First-principles data

| Formula | Space group | Case | Theory | Remark | Defect formation energy [eV] |
|---|---|---|---|---|---|
| ZrNbO4 | C2/m | neutral Zr-on-Nb antisite, 36-atom cell, from the pure elements | r2SCAN | - | -2.46 |
| BaCuF4 | Cmc21 | neutral Cu vacancy, Cu-rich | r2SCAN | - | 2.75 |
| Zn<sub>3</sub>FeY<sub>4</sub> | P4/mmm, No. 123 | neutral Zn<sub>Y</sub> (8-fold site), 32 atoms per supercell, pure elements as reference | r2SCAN+rVV10 | doubtful: this method may have relaxed the cell to another structure than the given one | 0.08 |
| InGaAl3P5 | Cm | neutral Ga-on-Al antisite (site 1 of 3), 30-atom cell, from the pure elements | HSE06 | doubtful: it includes the strain energy of another functional's geometry | 0.47 |